First-principles data

SnAg2Ca3 [P4/mmm]; r²SCAN; unit cell volume (6 atoms) 155.9 Å³; volume per atom 25.98 Å³